scheelite cerium niobate | WC | magnetic moment 1.00 μB/formula unit
AlSbO4 [P21/c] | PBE0 | magnetic moment 0.00 μB/formula unit
BaPtH2 [P4/mmm, no. 123] | r2SCAN meta-GGA | magnetic moment 0.00 μB/formula unit
tetragonal FeTe [P4/nmm] | r²SCAN+rVV10 (remark: in its own antiferromagnetic order) | magnetic moment 0.00 μB/formula unit
PbFe2F6 [Fddd, no. 70] | r²SCAN+U (remark: the magnetic order is undecided) | magnetic moment 8.00 μB/formula unit
TlCaVF6 [Imma, no. 74] | r²SCAN+U | magnetic moment 2.00 μB/formula unit
Zr4In5 [I4/mmm] | r2SCAN meta-GGA | magnetic moment 0.00 μB/formula unit
CsCe24O48 [C2/m, no. 12] | r2SCAN meta-GGA (remark: the magnetic order is undecided) | magnetic moment 0.99 μB/formula unit